First-principles data

formula & symmetry & theory & result \\
\hline
MgBr2 & P6_3mc & r²SCAN+D3(BJ) & cell volume V (Z = 2) 158.2 Å³ \\
Sc4N & C2/c & r2SCAN & cell volume V 396.6 Å³; number of formula units Z 4 \\
In3CuAgAu & C2/m & r2SCAN & cell volume V (Z = 4) 478.6 Å³ \\
Ni2Ti & Fd-3m & optB86b-vdW & cell volume V (Z = 8) 294.9 Å³ \\